[r2SCAN+rVV10] AsTeSe in C2/m, monoclinic: exfoliation energy = 19.6 meV/Å², exfoliation energy = 109 meV/atom, layer ionisation energy = 4.85 eV
[r2SCAN+rVV10] RhBa6P2 in C2/m, monoclinic: exfoliation energy = 31.5 meV/Å², exfoliation energy = 192 meV/atom
[r2SCAN+U+rVV10] VPbI4 in C2/m, monoclinic: exfoliation energy = 11.5 meV/Å², exfoliation energy = 63 meV/atom, exfoliation energy from a better stacking = 12.1 meV/Å²
[r2SCAN+rVV10] Zr3IBr7 in P3m1, trigonal: exfoliation energy = 11.7 meV/Å², exfoliation energy = 51 meV/atom, layer step in vacuum level = 0.16 eV, layer net moment = 2 μB per formula unit
[r2SCAN+rVV10] ThGeTe4 in Cmc21: exfoliation energy = 22.3 meV/Å², exfoliation energy without the dispersion term = 6.55 meV/Å²
[r2SCAN+rVV10] CuBr in P4/nmm, tetragonal: exfoliation energy = 17.0 meV/Å², exfoliation energy = 62 meV/atom, layer ionisation energy = 5.43 eV, layer electron affinity = 3.41 eV, layer thickness between outermost nuclei = 3.25 Å
[r2SCAN+rVV10] VPdTe2 in Pmna, orthorhombic: exfoliation energy = 25.2 meV/Å²
[r2SCAN+rVV10] MnNiSe2 in P-4m2, tetragonal: exfoliation energy = 21.9 meV/Å², exfoliation energy = 87 meV/atom, layer states at Fermi level = 0.60 per eV per atom, layer work function = 4.93 eV